Computed values

Al4MnZnSe8 in C2 was studied in r2SCAN meta-GGA, where its root-mean-square displacement of Zn along one axis at 0 K equals 0.049 Å, its root-mean-square displacement of Mn along one axis at 0 K equals 0.051 Å, its root-mean-square displacement of Al along one axis at 0 K equals 0.052 Å and its root-mean-square displacement of Se along one axis at 0 K equals 0.044 Å.
Within r²SCAN+rVV10, BiF5 in I4/m is found to have a root-mean-square displacement of Bi along one axis at 0 K of 0.034 Å and a root-mean-square displacement of F along one axis at 0 K of 0.072 Å.
Cu2Ca3O4Br2 in I4/mmm was studied in r²SCAN+rVV10, where its root-mean-square displacement of Ca along one axis at 0 K equals 0.049 Å, its root-mean-square displacement of Cu along one axis at 0 K equals 0.039 Å, its root-mean-square displacement of O along one axis at 0 K equals 0.059 Å and its root-mean-square displacement of Br along one axis at 0 K equals 0.047 Å.
BaZn3(BO3)2F2 in P-3 was studied in r2SCAN meta-GGA, where its root-mean-square displacement of Ba along one axis at 0 K equals 0.040 Å, its root-mean-square displacement of Zn along one axis at 0 K equals 0.042 Å, its root-mean-square displacement of B along one axis at 0 K equals 0.053 Å, its root-mean-square displacement of O along one axis at 0 K equals 0.057 Å and its root-mean-square displacement of F along one axis at 0 K equals 0.068 Å.
Within r2SCAN meta-GGA, Ga2Sr3O6 in I4/mmm is found to have a root-mean-square displacement of Sr along one axis at 0 K of 0.038 Å, a root-mean-square displacement of Ga along one axis at 0 K of 0.035 Å and a root-mean-square displacement of O along one axis at 0 K of 0.059 Å.
Within r2SCAN meta-GGA, Sn3Ti5 in P63/mcm is found to have a root-mean-square displacement of Ti along one axis at 0 K of 0.045 Å and a root-mean-square displacement of Sn along one axis at 0 K of 0.035 Å.
CrB-type manganese monoboride was studied in r2SCAN meta-GGA, where its root-mean-square displacement of Mn along one axis at 0 K equals 0.035 Å and its root-mean-square displacement of B along one axis at 0 K equals 0.053 Å.
Within r²SCAN+rVV10, ZnCa2SbAs in P21/m is found to have a root-mean-square displacement of Ca along one axis at 0 K of 0.057 Å, a root-mean-square displacement of Zn along one axis at 0 K of 0.051 Å, a root-mean-square displacement of Sb along one axis at 0 K of 0.042 Å and a root-mean-square displacement of As along one axis at 0 K of 0.045 Å.
Within r²SCAN+U, murdochite-type MnMg6O8 is found to have a root-mean-square displacement of Mg along one axis at 0 K of 0.048 Å, a root-mean-square displacement of Mn along one axis at 0 K of 0.033 Å and a root-mean-square displacement of O along one axis at 0 K of 0.050 Å.
MgCrBO4 in Pnma was studied in r²SCAN+U, where its root-mean-square displacement of Mg along one axis at 0 K equals 0.048 Å, its root-mean-square displacement of Cr along one axis at 0 K equals 0.035 Å, its root-mean-square displacement of B along one axis at 0 K equals 0.049 Å and its root-mean-square displacement of O along one axis at 0 K equals 0.049 Å.
Within r2SCAN meta-GGA, PdSn4 in Ccce is found to have a root-mean-square displacement of Pd along one axis at 0 K of 0.040 Å and a root-mean-square displacement of Sn along one axis at 0 K of 0.043 Å.
V2Ti3O9 in C2/c was studied in r²SCAN+U, where its root-mean-square displacement of Ti along one axis at 0 K equals 0.040 Å, its root-mean-square displacement of V along one axis at 0 K equals 0.038 Å and its root-mean-square displacement of O along one axis at 0 K equals 0.053 Å.